BaCo(SeO3)2 (#62) | r²SCAN+U | splitting between the top valence band and the next same-spin band 0.00 eV
La4Pt2Au3 (#164) | DFT (r2SCAN) (remark: metallic, and in good metals electrons carry most of the heat) | Pugh's ratio B/G 3.82 | longitudinal wave speed cL 2.91 km s⁻¹ | shear sound velocity 1.28 km s⁻¹ | Debye sound velocity vD 1.45 km s⁻¹ | TD 148 K | κ_min 0.36 W/(m·K)
MgZrCuAg (#216) | DFT (r2SCAN) | ratio of absorption cross-section to particle volume for a small sphere suspended in water at wavelengths of 400 to 700 nm 23 μm²/μm³ | ratio of absorption cross-section to particle volume for a small sphere suspended in water at wavelengths of 700 to 1350 nm 6.9 μm²/μm³
NbTeSeI2 (#12), freestanding sheet, 1-layer-thick film | DFT (LDA) | calculated lowest direct band-gap energy E_dir 1.152 eV
Ca2Pd2Au5In (#127) | DFT (r2SCAN) | ωp 4.65 eV | √⟨v_F²⟩ 7.51 ×10⁵ m/s | interconnect figure of merit ρλ 18.2 ×10⁻¹⁶ Ω m² | minimum plasma frequency 4.37 eV | largest principal plasma frequency 5.17 eV | product of resistivity and electron mean free path along the most favourable axis 14.8 ×10⁻¹⁶ Ω m²
Sc6Si2TeSe3 (#12) | DFT (r2SCAN) | electronic density of states at the Fermi level N(EF) 0.33 per eV per atom
Y2Rh2Al (#71) | DFT (r2SCAN) | optical reflectivity R at 450 nm 45 % | optical reflectivity R at 550 nm 45 % | optical reflectivity R at 633 nm 52 % | optical reflectivity R at 650 nm 52 %
CaMoSiO5 (C2/c), neutral Si vacancy, Si-rich | r²SCAN+U | ΔM_tot 0.0 Bohr magnetons
CeFe2Cl8 (C2/m) | r²SCAN+U+rVV10 | electron DOS effective mass 15 m0 | NC (300 K) 1.5e+21 cm⁻³ | separation between the lowest conduction band and the next one of the same spin 0.13 eV | hole mass 14 m0 | hole DOS mass mdh 8.5 m0 | effective density of states for holes at T = 300 K 6.3e+20 cm⁻³
C15H15CuN2O6P (#2) | r²SCAN+rVV10 | VBM offset between the two spin channels 0.03 eV | energy separation between the spin-up and spin-down conduction band minima 0.28 eV
Fe2Nb5VSe20 (#6) | r²SCAN+rVV10 | density 6.00 g/cm3 | E_compound − E_competing phases 14 meV atom⁻¹ | atomization energy per atom 4.39 eV atom⁻¹ | Fermi-level density of states 0.31 per eV per atom
Fe4GaAl3 (#139) | DFT (r2SCAN) | V/N 12.8 Å3/atom
Ca3Au2Ga4 (C2/m), (001) surface, ending in CaGa over Au | DFT (r2SCAN) | half the trace of the surface stress tensor (tensile positive) 1.0 N/m
Tl4V2O7 (thallium pyrovanadate) (#164) | DFT (r2SCAN) | position of the strongest infrared absorption band 804 cm⁻¹ | maximum IR mode intensity 7737 km/mol | IR intensity summed over all modes 12064 km/mol | maximum polar LO phonon wavenumber 902 cm⁻¹
Pt3Ga4 (#12) | DFT (r2SCAN) | V/N 18.0 Å3/atom
FrSbCl6 (#15) | r²SCAN+rVV10 | formation enthalpy -1.38 eV atom⁻¹